Calculated properties

Q: What does r2SCAN give for CrMoNbTa (F4̄3m, #216)?
A: The calculated band gap is 0.00 eV.